## C9CsNb12O6Ta6 in #162
r2SCAN results
unit cell volume: 500.5 Å³
number of formula units Z: 1

## Sr2(CN2)F2 in P-3m1
r2SCAN results
unit cell volume: 117.7 Å³
number of formula units Z: 1

## CTi2 in #164
PBEsol results
cell volume V: 38.84 Å³
number of formula units Z: 1

## Ca4H14Mg3 in #189
r2SCAN+rVV10 results
volume of the conventional unit cell: 227.0 Å³
number of atoms in the cell: 21
volume per atom: 10.81 Å³

## Cu2GeTe4Zn in #40
MACE-MPA-0 (machine-learned potential) results
unit-cell volume: 906.8 Å³
number of atoms in the cell: 32
volume per atom: 28.34 Å³

## Ba2Bi4PtRh in #38
r2SCAN+rVV10 results
unit cell volume (16 atoms): 480.0 Å³

## S2Zr in #164
PET-OMat-S+D3(BJ) (machine-learned potential) results
cell volume (Z = 1): 65.47 Å³

## antiperovskite InNSc3
r2SCAN results
volume of the unit cell: 88.35 Å³
number of atoms in the cell: 5
volume per atom: 17.67 Å³

## AsIn2Sb in #156
PBEsol+D3 results
unit cell volume: 125.1 Å³
number of formula units Z: 1

## KAgBr3 in R-3c
r2SCAN+rVV10 results
unit cell volume (hexagonal axes, Z = 6): 879.6 Å³

## IrNi3Si4 in #6
PET-OMat-S (machine-learned potential) results
cell volume (Z = 1): 102.7 Å³
volume per atom: 12.84 Å³

## AlW3 in #71
r2SCAN+rVV10 results
unit-cell volume (8 atoms): 124.1 Å³
volume per atom: 15.51 Å³

## AlAsB3Sb3 in #25
PBEsol results
unit cell volume (Z = 1): 153.9 Å³

## InNiPd4 in #65
PBEsol results
unit-cell volume (12 atoms): 175.2 Å³

## BiRh2 in #225
PBEsol results
cell volume V: 229.5 Å³
number of atoms in the cell: 12

## GdO3Sc in #62
r2SCAN results
unit cell volume: 252.6 Å³
number of atoms in the cell: 20

## Hg4S2SeTe in #8
revPBE results
cell volume: 477.5 Å³
number of atoms in the cell: 16

## Pt2RhTi3 in #123
TM results
volume of the unit cell (Z = 1): 89.91 Å³

## AlAu5Li in #123
r2SCAN+SOC results
unit cell volume (7 atoms): 119.8 Å³

## Pb8S3Se3Te2 in #10
r2SCAN results
cell volume V: 478.1 Å³
number of atoms in the cell: 16

## CaCu3Mg2 in #123
PBEsol results
unit cell volume (6 atoms): 102.8 Å³
volume per atom: 17.14 Å³

## In2TeS in Cm
PET-MAD-S 1.6 (machine-learned potential) results
unit cell volume: 479.3 Å³
number of formula units Z: 4
volume per atom: 29.96 Å³

## Hf2Sn3O10 in R-3m
SevenNet-l3i5 (machine-learned potential) results
volume of the conventional unit cell (hexagonal axes): 506.8 Å³
number of formula units Z: 3

## O4Pd3 in #65
r2SCAN results
conventional cell volume: 173.9 Å³
number of atoms in the cell: 14